Calculated properties

tetragonal Zr$_5$RuCu$_4$ (P4/mmm) was studied in r2SCAN meta-GGA, where its energy above the ground-state hull equals 46 meV atom⁻¹, its cohesive energy equals 5.26 eV/atom, its total DOS at the Fermi energy equals 0.58 per eV per atom, its bare Sommerfeld coefficient equals 13.6 mJ/(mol K²) and its ρ$_{calc}$ equals 7.77 g/cm^3.
Within r2SCAN meta-GGA, tetragonal Sc$_4$MgRu$_3$ (P4/mmm) is found to have an energy above the ground-state hull of 0.0 meV atom⁻¹, a cohesive energy of 5.10 eV/atom, a total DOS at the Fermi energy of 0.68 per eV per atom, a bare Sommerfeld coefficient of 12.88 mJ/(mol K²) and a ρ$_{calc}$ of 5.78 g/cm^3.
Within r2SCAN meta-GGA, orthorhombic ZrNb$_2$Al (Cmcm) is found to have an energy above the ground-state hull of 65 meV atom⁻¹, a cohesive energy of 5.76 eV/atom, a total DOS at the Fermi energy of 1.02 per eV per atom, a bare Sommerfeld coefficient of 9.64 mJ/(mol K²) and a ρ$_{calc}$ of 6.63 g/cm^3.
Within r2SCAN meta-GGA, RhPd2PtGe2 (Pmc21) is found to have an energy above the ground-state hull of 20 meV atom⁻¹, a cohesive energy of 5.01 eV/atom, a total DOS at the Fermi energy of 0.24 per eV per atom, a bare Sommerfeld coefficient of 3.42 mJ/(mol K²), a ρ$_{calc}$ of 12.2 g/cm^3 and a formation enthalpy with spin-orbit coupling of -0.481 eV/atom.
Within r2SCAN meta-GGA, Sr5MgIn4 (P4/mmm) is found to have an energy above the ground-state hull of 38 meV atom⁻¹, a cohesive energy of 2.47 eV/atom, a total DOS at the Fermi energy of 0.57 per eV per atom, a bare Sommerfeld coefficient of 13.4 mJ/(mol K²) and a ρ$_{calc}$ of 4.50 g/cm^3.
Within r2SCAN meta-GGA, tetragonal LaPt$_3$As (I4mm) is found to have an energy above the ground-state hull of 70 meV atom⁻¹, a cohesive energy of 5.73 eV/atom, a total DOS at the Fermi energy of 0.47 per eV per atom, a bare Sommerfeld coefficient of 5.55 mJ/(mol K²), a ρ$_{calc}$ of 13.78 g/cm^3 and a formation enthalpy with spin-orbit coupling of -0.934 eV/atom.
Within r2SCAN+rVV10, orthorhombic RbCe$_2$S$_6$ (Immm) is found to have an energy above the ground-state hull of 0.0 meV atom⁻¹, a cohesive energy of 4.83 eV/atom, a total DOS at the Fermi energy of 0.52 per eV per atom, a bare Sommerfeld coefficient of 11.07 mJ/(mol K²) and a ρ$_{calc}$ of 3.97 g/cm^3.
rhombohedral GeAs$_3$ (R$\bar{3}$m) was studied in r2SCAN+rVV10, where its energy above the ground-state hull equals 72 meV atom⁻¹, its cohesive energy equals 3.28 eV/atom, its total DOS at the Fermi energy equals 0.23 per eV per atom, its bare Sommerfeld coefficient equals 2.16 mJ/(mol K²) and its ρ$_{calc}$ equals 5.78 g/cm^3.
tetragonal Ti$_2$Pd$_9$Sb (P4/mmm) was studied in r2SCAN meta-GGA, where its energy above the ground-state hull equals 22 meV atom⁻¹, its cohesive energy equals 4.63 eV/atom, its total DOS at the Fermi energy equals 0.40 per eV per atom, its bare Sommerfeld coefficient equals 11.3 mJ/(mol K²), its ρ$_{calc}$ equals 10.66 g/cm^3 and its formation enthalpy with spin-orbit coupling equals -0.557 eV/atom.
Within r2SCAN meta-GGA, MgGa4Al (P6/mmm) is found to have an energy above the ground-state hull of 118 meV atom⁻¹, a cohesive energy of 2.74 eV/atom, a total DOS at the Fermi energy of 0.33 per eV per atom, a bare Sommerfeld coefficient of 4.68 mJ/(mol K²) and a ρ$_{calc}$ of 5.20 g/cm^3.
trigonal Nb$_3$V$_8$In (P3m1) was studied in r2SCAN meta-GGA, where its energy above the ground-state hull equals 76 meV atom⁻¹, its cohesive energy equals 4.93 eV/atom, its total DOS at the Fermi energy equals 1.00 per eV per atom, its bare Sommerfeld coefficient equals 28.2 mJ/(mol K²) and its ρ$_{calc}$ equals 7.28 g/cm^3.
Within r2SCAN meta-GGA, orthorhombic Ba$_2$Mg$_5$Ag$_5$ (Pmmm) is found to have an energy above the ground-state hull of 32 meV atom⁻¹, a cohesive energy of 2.44 eV/atom, a total DOS at the Fermi energy of 0.46 per eV per atom, a bare Sommerfeld coefficient of 13.1 mJ/(mol K²) and a ρ$_{calc}$ of 5.20 g/cm^3.
Within r2SCAN meta-GGA, orthorhombic LaCuGaAl$_2$ (Imm2) is found to have an energy above the ground-state hull of 33 meV atom⁻¹, a cohesive energy of 4.10 eV/atom, a total DOS at the Fermi energy of 0.28 per eV per atom, a bare Sommerfeld coefficient of 3.30 mJ/(mol K²) and a ρ$_{calc}$ of 5.59 g/cm^3.
trigonal ScCu$_2$As$_2$ (P$\bar{3}$m1) was studied in r2SCAN meta-GGA, where its energy above the ground-state hull equals 10 meV atom⁻¹, its cohesive energy equals 4.14 eV/atom, its total DOS at the Fermi energy equals 0.40 per eV per atom, its bare Sommerfeld coefficient equals 4.70 mJ/(mol K²) and its ρ$_{calc}$ equals 6.25 g/cm^3.
Within r2SCAN meta-GGA, Sc3GaAl (Cmcm) is found to have an energy above the ground-state hull of 83 meV atom⁻¹, a cohesive energy of 4.15 eV/atom, a total DOS at the Fermi energy of 0.47 per eV per atom, a bare Sommerfeld coefficient of 5.50 mJ/(mol K²) and a ρ$_{calc}$ of 3.82 g/cm^3.
tetragonal Pd$_4$AuGaP (P4/mmm) was studied in r2SCAN meta-GGA, where its energy above the ground-state hull equals 28 meV atom⁻¹, its cohesive energy equals 4.20 eV/atom, its total DOS at the Fermi energy equals 0.30 per eV per atom, its bare Sommerfeld coefficient equals 4.90 mJ/(mol K²), its ρ$_{calc}$ equals 11.26 g/cm^3 and its formation enthalpy with spin-orbit coupling equals -0.482 eV/atom.
orthorhombic TiV$_2$Mo$_2$ (Cmcm) was studied in r2SCAN meta-GGA, where its energy above the ground-state hull equals 45 meV atom⁻¹, its cohesive energy equals 5.13 eV/atom, its total DOS at the Fermi energy equals 0.99 per eV per atom, its bare Sommerfeld coefficient equals 11.70 mJ/(mol K²) and its ρ$_{calc}$ equals 7.71 g/cm^3.
tetragonal Ca$_2$Rh$_5$AlP$_2$ (P4/mbm) was studied in r2SCAN meta-GGA, where its energy above the ground-state hull equals 75 meV atom⁻¹, its cohesive energy equals 5.07 eV/atom, its total DOS at the Fermi energy equals 0.25 per eV per atom, its bare Sommerfeld coefficient equals 6.0 mJ/(mol K²) and its ρ$_{calc}$ equals 7.26 g/cm^3.
Within r2SCAN meta-GGA, monoclinic Sc$_4$MgO (C2/c) is found to have an energy above the ground-state hull of 67 meV atom⁻¹, a cohesive energy of 4.48 eV/atom, a total DOS at the Fermi energy of 0.88 per eV per atom, a bare Sommerfeld coefficient of 12.54 mJ/(mol K²) and a ρ$_{calc}$ of 3.06 g/cm^3.
tetragonal Ca$_2$Au$_4$Ga$_3$Ge (P$\bar{4}$m2) was studied in r2SCAN meta-GGA, where its energy above the ground-state hull equals 26 meV atom⁻¹, its cohesive energy equals 3.58 eV/atom, its total DOS at the Fermi energy equals 0.37 per eV per atom, its bare Sommerfeld coefficient equals 8.7 mJ/(mol K²), its ρ$_{calc}$ equals 9.37 g/cm^3 and its formation enthalpy with spin-orbit coupling equals -0.580 eV/atom.
cubic RhIrCuGe (F$\bar{4}$3m) was studied in r2SCAN meta-GGA, where its energy above the ground-state hull equals 33 meV atom⁻¹, its cohesive energy equals 5.33 eV/atom, its total DOS at the Fermi energy equals 0.31 per eV per atom, its bare Sommerfeld coefficient equals 2.96 mJ/(mol K²), its ρ$_{calc}$ equals 13.58 g/cm^3 and its formation enthalpy with spin-orbit coupling equals -0.238 eV/atom.
PaHBr2 (P63/mmc) was studied in r2SCAN+rVV10, where its energy above the ground-state hull equals 0.0 meV atom⁻¹, its cohesive energy equals 4.32 eV/atom, its total DOS at the Fermi energy equals 0.05 per eV per atom, its bare Sommerfeld coefficient equals 0.44 mJ/(mol K²), its ρ$_{calc}$ equals 7.02 g/cm^3 and its formation enthalpy with spin-orbit coupling equals -1.261 eV/atom.
Within r2SCAN meta-GGA, CuHg2InS4 (Pmn21) is found to have an energy above the ground-state hull of 15 meV atom⁻¹, a cohesive energy of 2.80 eV/atom, a total DOS at the Fermi energy of 0.003 per eV per atom, a bare Sommerfeld coefficient of 0.056 mJ/(mol K²), a ρ$_{calc}$ of 6.24 g/cm^3 and a formation enthalpy with spin-orbit coupling of -0.432 eV/atom.
Within r2SCAN meta-GGA, HfZrB3 (Cmcm) is found to have an energy above the ground-state hull of 16 meV atom⁻¹, a cohesive energy of 7.07 eV/atom, a total DOS at the Fermi energy of 0.23 per eV per atom, a bare Sommerfeld coefficient of 2.70 mJ/(mol K²), a ρ$_{calc}$ of 8.86 g/cm^3 and a formation enthalpy with spin-orbit coupling of -0.949 eV/atom.